Computed values

| crystal | space group | case | method | remark | result |
|---|---|---|---|---|---|
| Mg3AuN | Pm-3m | - | r2SCAN | - | cell volume per atom 15.2 Å³/atom |
| CaCo₂AsP | No. 107 | - | r2SCAN | - | ρ × λ (worst axis) 14.9 ×10⁻¹⁶ Ω m²; transport spin polarisation 33 % |
| Ag₂BiGaS₄ | No. 82 | - | PBEsol | without LO-TO splitting | highest-frequency Γ mode without LO–TO splitting 322 1/cm |
| GeClBr | No. 12 | - | HSE06+BSE | - | RI at 589 nm (incl. excitons) 2.462 |
| C8H14N4S | P-1 | - | r²SCAN+rVV10 | - | electron DOS effective mass 13 m_e; effective DOS N_c (T = 300 K) 1.2e+21 cm⁻³; energy offset of the second conduction band from the first 0.00 eV; hole effective mass 6.6 m_e; density of states effective mass of holes 9.3 m_e; effective density of states at the valence band edge at 300 K 7.2e+20 cm⁻³ |
| rhenium dioxide trifluoride | No. 14 | (1 0 -4)-oriented surface, outermost layer OF (out of ReO₂F₂), subsurface ReOF (out of ReO₂F₂) and F, from the bulk band edges | r²SCAN+rVV10 | - | surface EA 5.42 eV |
| Cu₂BeSiS₄ | No. 121 | antisite Cu on the Be sublattice (CuBe), in the growth that favours it most | r²SCAN with HSE06 band edges | further charges may be stable | formation energy with the Fermi level at midgap -0.52 eV |
| ordered CaTe₀.₇₅S₀.₂₅ | No. 13 | - | r²SCAN+rVV10 shifted to the HSE06 gap | - | n(0) 2.38; ε_inf 5.67; real refractive index (589 nm) 2.54; long-wavelength Δn 0.004; 589 nm birefringence 0.002; lowest photon energy with direct absorption coefficient α_dir ≥ 1 μm⁻¹ 3.25 eV |
| Ag2SnSb | P21/m | neutral Sn-on-Ag antisite (site 2 of 2), 32-atom cell, from the pure elements | PBEsol | - | formation enthalpy 0.10 eV |
| Ta₂Ga₅Co | No. 21 | - | r2SCAN | - | formation enthalpy -0.14 eV per atom |
| CaAg₂Ge₂ | No. 139 | - | PBEsol | - | modulus of elasticity in shear 32 GPa; Young's modulus E 85 GPa |
| amorphous Ge44Nb32Si24 oxide | - | - | r²SCAN+rVV10 | a learned potential made the glass; the cells have voids; this method failed its lab check; its conductivities tend to be low | Allen–Feldman κ at 600 K 0.701 W/m·K |
| HfTi₂V | No. 123 | - | r2SCAN | - | σ_abs/V for a small spherical nanoparticle in water at λ = 400–700 nm 13 μm²/μm³; σ_abs/V for a small spherical nanoparticle in water at λ = 700–1350 nm 6.3 μm²/μm³ |
| Bi₅Fe₂O₁₂ | No. 12 | (1 1 -1)-oriented surface, outermost layer Bi, subsurface 3 O | r2SCAN | - | surface formation energy 0.29 J/m2 |
| Se in place of Ge or Si at the interface of Ge on Si(111) | - | 1.95×10¹⁴ per cm² | HSE06 | - | total energy with the impurity replacing Si in the interior of Si minus that with it at the main interface site -0.02 eV; relative energy (Si site in the 3rd Si atomic layer vs. main interface site) 0.00 eV; energy at the substitutional site in the second Si atomic layer relative to the main interface site 0.02 eV; total energy with the impurity replacing Ge in the interior of Ge minus that with it at the main interface site 0.16 eV |
| 1T-vanadium disulfide | - | - | HSE12 | - | largest atomic spin magnetic moment 1.186 μB |